Simulation summary

Task: estimate the r2SCAN+U result for Ca2MoO4 (Pbca) (remark: without LO-TO splitting).
Answer: highest zone-center phonon frequency 740 cm⁻¹

Q: What does r2SCAN with HSE06 band edges give for a film of crystalline V₃TiN₄ on a-ZrO₂, with 7 interfacial O atoms per nm² (remark: a learned potential made the glass; doubtful)?
A: The hole barrier is 3.733 eV.

Q: What does r2SCAN give for Mo₁₅Se₁₉ (R-3c, rhombohedral)?
A: The mean interband ε2 from 800 to 2500 nm is 11.

Task: estimate the r2SCAN result for a Hf dopant on a Ti site (site 4 of 4) in Ti₄Ru₂NiAl₉ (P4mm, tetragonal) (1 in 8).
Answer: lattice constant a 3.914 Å, lattice constant c 15.58 Å, mean distance from the doped site to its 12 nearest neighbours 2.812 Å and change in volume per atom 1.179 %

Task: estimate the r2SCAN result for wurtz-stannite Li₂CdSiS₄.
Answer: elastic constant (C11) 84.9 GPa, elastic constant (C12) 33.2 GPa, elastic constant (C13) 28.4 GPa, elastic constant (C22) 61.4 GPa, elastic constant (C23) 26.1 GPa and elastic constant (C33) 81.2 GPa

Task: estimate the r2SCAN result for CoPt₅As (P4/mmm, tetragonal).
Answer: log moment slope with log volume 0.22 and hydrostatic bulk modulus 216 GPa

Task: estimate the PET-OMat-S (machine-learned potential) result for Pd₈Zn₂Sb (C2/m, monoclinic).
Answer: shear modulus (Hill average) 38.54 GPa, Young's modulus (Hill average) 106.0 GPa, Poisson's ratio (Hill average) 0.375, longitudinal speed of sound in a polycrystal 4.246 km/s, transverse speed of sound in a polycrystal 1.898 km/s and elastic Debye temperature 255.3 K

Q: What does r2SCAN+rVV10 with HSE06 band edges give for a N dopant on a S site in NaCl-type strontium sulfide (in the growth that favours it most)?
A: The formation energy with Fermi level at valence band top (charge +2) is 0.08 eV, the formation energy with Fermi level at valence band top (charge +1) is 0.69 eV, the formation energy with Fermi level at valence band top (charge 0) is 1.41 eV and the formation energy with Fermi level at valence band top (charge -1) is 3.25 eV.

Task: estimate the HSE03 result for Sr₂Pd₄ZnGe₃ (P-4m2, tetragonal).
Answer: density of states within about 0.4 eV of the Fermi level 0.442 states/eV per atom

Q: What does r2SCAN give for Lu₂CrO₆ (I-42m, tetragonal) (on the lattice of Lu2MoO6) (remark: without LO-TO splitting)?
A: The highest zone-center phonon frequency is 947 cm⁻¹.

Q: What does HSE06+D3(BJ) give for ZrTeSe4 (C2/m)?
A: The calculated smallest direct gap is 0.808 eV and the hole mass (harmonic mean over directions) is 0.145 m_e.

Task: estimate the r2SCAN+U result for Fr₃MnF₆ (I4/mmm, tetragonal).
Answer: other spins edge below the valence band top 2.25 eV and other spins edge above the conduction band bottom 2.02 eV